r2SCAN predicts that monoclinic Cu<sub>2</sub>GeO<sub>3</sub> in Cc has a largest longitudinal component of the piezoelectric stress tensor in any direction of 0.66 C/m², a longitudinal d<sub>max</sub> of 14.2 pC/N, a max. shear d coefficient of 20.8 pC/N, a hydrostatic piezoelectric strain coefficient (magnitude) of 7.3 pC/N, an effective g<sub>33</sub> along the optimum direction of 141 mV m/N and a max. thickness-mode k² of 5.5 %.
r2SCAN and HSE06 gives CaFeOSe in Cmc21 a largest longitudinal component of the piezoelectric stress tensor in any direction of 0.28 C/m², a longitudinal d<sub>max</sub> of 5.2 pC/N, a max. shear d coefficient of 9.9 pC/N, a hydrostatic piezoelectric strain coefficient (magnitude) of 2.6 pC/N, an effective g<sub>33</sub> along the optimum direction of 56.6 mV m/N and a max. thickness-mode k² of 1.0 %.
r2SCAN gives rhombohedral SnNb<sub>2</sub>O<sub>6</sub> in R3m a largest longitudinal component of the piezoelectric stress tensor in any direction of 3.73 C/m², a longitudinal d<sub>max</sub> of 42.4 pC/N, a hydrostatic piezoelectric strain coefficient (magnitude) of 28.0 pC/N, an effective g<sub>33</sub> along the optimum direction of 99.4 mV m/N and a max. thickness-mode k² of 37.2 %.
r2SCAN and HSE06 predicts that CuZrTiO5 in P212121 has a largest longitudinal component of the piezoelectric stress tensor in any direction of 0.05 C/m², a longitudinal d<sub>max</sub> of 0.8 pC/N, a max. shear d coefficient of 5.3 pC/N, a hydrostatic piezoelectric strain coefficient (magnitude) of 0.0 pC/N, an effective g<sub>33</sub> along the optimum direction of 4.0 mV m/N and a max. thickness-mode k² of 0.0 %.